First-principles data

We ran r2SCAN meta-GGA on AcGaRuO6 (space group P-31c) and found that its ΔE_hull is 42 meV/atom, its E_coh is 5.35 eV atom⁻¹, its mass per unit volume is 6.67 g/cm^3 and its ΔH_f (incl. SOC) is -2.046 eV atom⁻¹.
We ran r2SCAN meta-GGA on RhNiCu (space group P4mm) and found that its ΔE_f is 0.1 eV atom⁻¹.
When Ag2InSnSb2 (space group R3m) (-0.75% uniaxial strain along [0001]) is calculated with r2SCAN meta-GGA, the mean strain normal to the load axis is 0.276 %.
When the (001) facet of RuPSe (space group P21/c) (top layer P, then Se, from the bulk band edges) is calculated with r2SCAN meta-GGA, the surface electron affinity (EA) is 5.0 eV.
When Pd6Ag5Al (space group Cmmm) is calculated with r2SCAN meta-GGA, the reflectivity for light of wavelength 450 nm is 54 %, the reflectivity for light of wavelength 550 nm is 61 %, the reflectivity for light of wavelength 633 nm is 63 % and the reflectivity for light of wavelength 650 nm is 64 %.
We ran HSE06 hybrid DFT on S on C's site next to Sc on Si's site in 4H-SiC (space group P63mc) (remark: at or just beyond a band edge in HSE06) and found that its (+/−) level relative to the valence band maximum is 3.23 eV and its (+/−) level's depth below the conduction band minimum is -0.09 eV.
We ran r2SCAN meta-GGA on ordered CoSb0.25As0.75 (space group Pm) and found that its minimum cobalt–arsenic bond distance d_min is 2.36 Å and its minimum cobalt–antimony bond distance d_min is 2.51 Å.
When ZrTiTe4 (space group P2/m) is calculated with PBEsol + SOC, the superconducting Tc (mu* = 0.10) is 0.33 K and the superconducting Tc (mu* = 0.16) is 0.00 K.